| Formula | Symmetry | Theory | Result |
|---|---|---|---|
| ordered V3W0.5Mo0.5 | Amm2 | r2SCAN | energy above hull 8 meV/atom; cohesive energy 5.26 eV/atom; states at Fermi level 1.10 per eV per atom; unenhanced Sommerfeld coefficient 10.32 mJ/(mol K²); density 8.73 g/cm³; formation energy with spin-orbit coupling -0.058 eV/atom |
| TaCu3TeS3 | R3m | r2SCAN | isochoric heat capacity (50 K) 60.0 J/(mol K); isochoric heat capacity (100 K) 119.2 J/(mol K); isochoric heat capacity (200 K) 168.0 J/(mol K); isochoric heat capacity (298 K) 183.2 J/(mol K); isochoric heat capacity (600 K) 195.2 J/(mol K); isochoric heat capacity (1000 K) 197.6 J/(mol K) |